With DFT-r2SCAN, we obtain for Fe3SnGe (space group R-3m) a ΔE_hull of 66 meV per atom, a cohesive energy (E_coh) of 4.22 eV/atom, a DOS at EF of 0.62 per eV per atom, a γ_bare of 7.30 mJ/(mol K²), a volumetric mass density of 7.79 g/cm^3 and a formation enthalpy with spin-orbit coupling of 0.006 eV/atom.
With DFT-r2SCAN, we obtain for Mg2Ir2In (space group Immm) a ΔE_hull of 66 meV per atom, a cohesive energy (E_coh) of 4.36 eV/atom, a DOS at EF of 0.32 per eV per atom, a γ_bare of 3.75 mJ/(mol K²), a volumetric mass density of 10.08 g/cm^3 and a formation enthalpy with spin-orbit coupling of -0.333 eV/atom.
Calculations on rhombohedral Cs4CuP2 (space group R-3m) with r2SCAN+rVV10 yield a ΔE_hull of 54 meV per atom, a cohesive energy (E_coh) of 2.43 eV/atom, a DOS at EF of 0.87 per eV per atom, a γ_bare of 14.42 mJ/(mol K²) and a volumetric mass density of 3.84 g/cm^3.
With r2SCAN+rVV10, we obtain for Ba2AgZn3Bi4 (space group P-4m2) a ΔE_hull of 54 meV per atom, a cohesive energy (E_coh) of 2.74 eV/atom, a DOS at EF of 0.30 per eV per atom, a γ_bare of 7.1 mJ/(mol K²), a volumetric mass density of 8.30 g/cm^3 and a formation enthalpy with spin-orbit coupling of -0.435 eV/atom.
With DFT-r2SCAN, we obtain for tetragonal Sr5Au4Sn (space group P4/mmm) a ΔE_hull of 65 meV per atom, a cohesive energy (E_coh) of 3.34 eV/atom, a DOS at EF of 0.60 per eV per atom, a γ_bare of 14.1 mJ/(mol K²), a volumetric mass density of 7.80 g/cm^3 and a formation enthalpy with spin-orbit coupling of -0.745 eV/atom.
With DFT-r2SCAN, we obtain for orthorhombic ZrNiIn2 (space group Cmcm) a ΔE_hull of 84 meV per atom, a cohesive energy (E_coh) of 4.12 eV/atom, a DOS at EF of 0.43 per eV per atom, a γ_bare of 4.08 mJ/(mol K²) and a volumetric mass density of 8.40 g/cm^3.
Calculations on rhombohedral ScSbSe3 (space group R3m) with r2SCAN+rVV10, harmonic, at constant volume yield a harmonic phonon specific heat Cph at 298 K using the r2SCAN functional of 119.5 J/(mol K).
With PBEsol+DMFT, we obtain for Y4RuCo (space group I422) a Sommerfeld coefficient of 19.836 mJ/(mol K²).
Calculations on rhombohedral LaSc2Co9 (space group R-3m) with DFT-r2SCAN yield a ΔE_hull of 40 meV per atom, a cohesive energy (E_coh) of 4.65 eV/atom, a DOS at EF of 0.99 per eV per atom, a γ_bare of 27.8 mJ/(mol K²) and a volumetric mass density of 7.47 g/cm^3.
Calculations on RuFeP2 (space group P21/m) (+1% biaxial strain in the (001) plane, other dimensions held) with PBEsol+DMFT yield a Sommerfeld coefficient of 9.032 mJ/(mol K²).
Calculations on Sr2CdUO6 (space group P21/c) with DFT-r2SCAN yield a S_vib(50 K) of 24 J/(mol K), a S_vib(100 K) of 79 J/(mol K), a S_vib(200 K) of 182 J/(mol K), a S_vib(298 K) of 260 J/(mol K), a S_vib(600 K) of 419 J/(mol K) and a S_vib(1000 K) of 543 J/(mol K).
Calculations on FeSi-type MnSi with r2SCAN, harmonic yield a ratio of the frequencies just above and just below the lowest phonon gap in r2SCAN (1 for a gapless spectrum) of 1.16, a phonon zero-point energy computed with the r2SCAN functional of 50.6 meV per atom and a r2SCAN phonon entropy Sph(298 K) of 43.2 J/(mol K). In the lab, MnSi (P213) shows a standard entropy of 11.096 cal/(mol K) (298 K).
Calculations on rhombohedral Zn4SeS3 (space group R3m) with DFT-r2SCAN yield a S_vib(50 K) of 26.4 J/(mol K), a S_vib(100 K) of 80.8 J/(mol K), a S_vib(200 K) of 177.6 J/(mol K), a S_vib(298 K) of 247.2 J/(mol K), a S_vib(600 K) of 380.0 J/(mol K) and a S_vib(1000 K) of 480.8 J/(mol K).
Calculations on trigonal TiPt3Se6Te2 (space group P3m1) (on the lattice of HfPt3Se6Te2) with PBEsol+DMFT yield a Sommerfeld coefficient of 10.45 mJ/(mol K²).
Calculations on tetragonal Sr3Sn2N2 (space group I4/mmm) with DFT-r2SCAN yield a ΔE_hull of 28 meV per atom, a cohesive energy (E_coh) of 3.78 eV/atom, a DOS at EF of 0.32 per eV per atom, a γ_bare of 5.32 mJ/(mol K²), a volumetric mass density of 5.28 g/cm^3 and a formation enthalpy with spin-orbit coupling of -0.708 eV/atom.
Calculations on NbGe2 (space group P6222) with r2SCAN, harmonic yield a ratio of the frequencies just above and just below the lowest phonon gap in r2SCAN (1 for a gapless spectrum) of 1, a phonon zero-point energy computed with the r2SCAN functional of 33.1 meV per atom and a r2SCAN phonon entropy Sph(298 K) of 91.8 J/(mol K).
With DFT-r2SCAN, we obtain for tetragonal Sr4Ca5 (space group I4/mmm) a ΔE_hull of 26 meV per atom, a cohesive energy (E_coh) of 1.94 eV/atom, a DOS at EF of 1.07 per eV per atom, a γ_bare of 22.77 mJ/(mol K²) and a volumetric mass density of 2.08 g/cm^3.
With PBEsol+DMFT, we obtain for cubic Rh7Si (space group Fm-3m) a Sommerfeld coefficient of 22.360 mJ/(mol K²).
With DFT-r2SCAN, we obtain for orthorhombic La2Ni2Zn (space group Cmmm) a ΔE_hull of 7 meV per atom, a cohesive energy (E_coh) of 4.04 eV/atom, a DOS at EF of 0.77 per eV per atom, a γ_bare of 9.00 mJ/(mol K²) and a volumetric mass density of 7.15 g/cm^3.
With DFT-r2SCAN, we obtain for monoclinic Ca3Ag3Al (space group C2/m) a ΔE_hull of 33 meV per atom, a cohesive energy (E_coh) of 2.93 eV/atom, a DOS at EF of 0.60 per eV per atom, a γ_bare of 9.94 mJ/(mol K²) and a volumetric mass density of 4.41 g/cm^3.
With DFT-r2SCAN, we obtain for MgAl2(PO4)3 (space group Cc) a ΔE_hull of 122 meV per atom, a cohesive energy (E_coh) of 5.58 eV/atom, a DOS at EF of 0.33 per eV per atom, a γ_bare of 14.2 mJ/(mol K²) and a volumetric mass density of 1.60 g/cm^3.
With DFT-r2SCAN, we obtain for orthorhombic UVSe3 (space group Pnma) a CV,m at 50 K of 45.0 J/(mol K), a CV,m at 100 K of 88.0 J/(mol K), a CV,m at 200 K of 113.0 J/(mol K), a CV,m at 298 K of 119.5 J/(mol K), a CV,m at 600 K of 123.5 J/(mol K) and a CV,m at 1000 K of 124.0 J/(mol K).
Calculations on TaNb2CrN2 (space group P4/nmm) with PBEsol+DMFT yield a Sommerfeld coefficient of 7.794 mJ/(mol K²).
With PBEsol+DMFT, we obtain for Co2NiGa3 (space group P4/mmm) a Sommerfeld coefficient of 9.342 mJ/(mol K²).
With DFT-r2SCAN, we obtain for SrSc2S3 (space group P-3m1) a ΔE_hull of 67 meV per atom, a cohesive energy (E_coh) of 5.29 eV/atom, a DOS at EF of 0.37 per eV per atom, a γ_bare of 5.28 mJ/(mol K²) and a volumetric mass density of 3.72 g/cm^3.
With DFT-r2SCAN, we obtain for tetragonal BaMn2As2 (space group I4/mmm) a S_vib(50 K) of 25.5 J/(mol K), a S_vib(100 K) of 72.0 J/(mol K), a S_vib(200 K) of 142.5 J/(mol K), a S_vib(298 K) of 189.0 J/(mol K), a S_vib(600 K) of 274.0 J/(mol K) and a S_vib(1000 K) of 337.0 J/(mol K).
Calculations on Ca2SbO2Se2 (space group C2/m) with DFT-r2SCAN yield a ΔE_hull of 131 meV per atom, a cohesive energy (E_coh) of 4.41 eV/atom, a DOS at EF of 0.20 per eV per atom, a γ_bare of 3.29 mJ/(mol K²), a volumetric mass density of 4.63 g/cm^3 and a formation enthalpy with spin-orbit coupling of -1.911 eV/atom.
Calculations on Pb2TeSe (space group R-3m) (element: Te) with PBEsol, harmonic yield an ω_upper/ω_lower for the first phonon band gap (PBEsol, 1 if none) of 1, a ZPE (PBEsol) of 14.0 meV per atom, a S_vib (298 K, PBEsol) of 210.4 J/(mol K), a Te-projected mean phonon frequency from PBEsol of 87 cm-1, a Te-sublattice mean force constant with the PBEsol functional of 61 N/m and a Te RMS thermal displacement per Cartesian direction at 0 K from PBEsol of 0.0415 angstrom.
With DFT-r2SCAN, we obtain for Mn3Ir4Al (space group Pmmm) a ΔE_hull of 41 meV per atom, a cohesive energy (E_coh) of 5.80 eV/atom, a DOS at EF of 0.46 per eV per atom, a γ_bare of 8.64 mJ/(mol K²), a volumetric mass density of 14.43 g/cm^3 and a formation enthalpy with spin-orbit coupling of -0.561 eV/atom.
Calculations on Hf2AgIn (space group P4/mmm) with DFT-r2SCAN yield a ΔE_hull of 94 meV per atom, a cohesive energy (E_coh) of 4.59 eV/atom, a DOS at EF of 0.70 per eV per atom, a γ_bare of 6.64 mJ/(mol K²), a volumetric mass density of 11.87 g/cm^3 and a formation enthalpy with spin-orbit coupling of -0.089 eV/atom.
Calculations on cubic TiNb3CN3 (space group Pm-3m) with PBEsol+DMFT yield a Sommerfeld coefficient of 9.520 mJ/(mol K²).
With PBEsol+DMFT, we obtain for orthorhombic RuWO5 (space group Pmma) a Sommerfeld coefficient of 6.461 mJ/(mol K²).